When SrAl₂P₂ in R3̄m, no. 166 is calculated with PET-OMat-S (machine-learned potential), the volume of the unit cell (hexagonal axes) is 345.5 Å³ and the number of formula units Z is 3.
We ran SCAN on B3 ZnO and found that its volume of the unit cell (Z = 4) is 94.33 Å³.
We ran SevenNet-0 (machine-learned potential) on Al₂CO in P6̄m2, no. 187 and found that its volume of the unit cell is 42.73 Å³, its number of formula units Z is 1 and its volume per atom is 10.68 Å³.
We ran r²SCAN on MgZr₂Pd₃ in P4/mmm, no. 123 and found that its volume of the unit cell (Z = 1) is 106.6 Å³.